DFT results

When Rh7Pt2 (P-31m) is calculated with DFT (r2SCAN), the reflectance (450 nm) is 77 %, the reflectance (550 nm) is 82 %, the reflectance (633 nm) is 82 % and the reflectance (650 nm) is 82 %.
When pentlandite-type Co8FeS8 is calculated with DFT (r2SCAN), the reflectance (450 nm) is 65 %, the reflectance (550 nm) is 64 %, the reflectance (633 nm) is 58 % and the reflectance (650 nm) is 56 %.
We ran DFT (r2SCAN) on Ta3Ga2N (P4_132) and found that its reflectance (450 nm) is 49 %, its reflectance (550 nm) is 54 %, its reflectance (633 nm) is 52 % and its reflectance (650 nm) is 52 %.
When YPtAl11 (C2/m) is calculated with DFT (r2SCAN), the reflectance (450 nm) is 74 %, the reflectance (550 nm) is 76 %, the reflectance (633 nm) is 78 % and the reflectance (650 nm) is 78 %.